Computed values

r2SCAN+D3(BJ)-ATM predicts that MgCu2In in P63/mmc, No. 194 has a cell volume (8 atoms) of 129.8 Å³.
MACE-MPA-0 (machine-learned potential) predicts that magnesium silicon arsenide in R-3m, No. 166 has a cell volume (hexagonal axes) of 225.4 Å³ and a number of formula units Z of 3.
PBEsol+D3 predicts that K5PS in P4/mmm, No. 123 has a cell volume of 212.8 Å³, a number of atoms in the cell of 7 and a volume per atom of 30.40 Å³.
HSE06 hybrid DFT gives Ta3Nb2Bi in Cmmm, No. 65 a cell volume (12 atoms) of 225.9 Å³.
PET-OMATPES (a learned potential that was trained on r2SCAN), at its own relaxed structure and not DFT's gives corundum-type chromic oxide a cell volume (hexagonal axes) of 293.4 Å³ and a number of atoms in the cell of 30.
r2SCAN meta-GGA gives LaY in P3m1, No. 156 a cell volume (4 atoms) of 140.7 Å³ and a volume per atom of 35.17 Å³.
r2SCAN meta-GGA predicts that ErAgGe in P-62m, No. 189 has a cell volume (9 atoms) of 180.5 Å³ and a volume per atom of 20.06 Å³.
SevenNet-l3i5 (machine-learned potential) gives NaSr2Ca2B3N6 in Fmmm, No. 69 a cell volume of 815.2 Å³ and a number of formula units Z of 4.
DFT-LDA gives monoclinic zirconium oxide in P21/c, No. 14 a cell volume (12 atoms) of 135.9 Å³.
SCAN+rVV10 predicts that β-niobium subnitride in P-31m, No. 162 has a cell volume of 120.0 Å³, a number of formula units Z of 3 and a volume per atom of 13.33 Å³.
r2SCAN meta-GGA predicts that Lu3Ni8Al in P63/mmc, No. 194 has a cell volume (24 atoms) of 333.6 Å³.
GGA-PBE predicts that SmTiCo11 in Imm2, No. 44 has a cell volume of 327.6 Å³, a number of formula units Z of 2 and a volume per atom of 12.60 Å³.
r2SCAN meta-GGA gives Sc2Mg3Hg3 in P63/mcm, No. 193 a cell volume of 361.1 Å³ and a number of formula units Z of 2.
GGA-PBE predicts that ZrGeSi2O8 in C2, No. 5 has a cell volume (24 atoms) of 430.3 Å³.
r2SCAN meta-GGA predicts that MnPdAu2 in I-4m2 has a cell volume (8 atoms) of 129.4 Å³.
r2SCAN+rVV10 gives ordered SrTe0.5Se2.5 in Cmm2, No. 35 a cell volume (16 atoms) of 425.7 Å³ and a volume per atom of 26.61 Å³.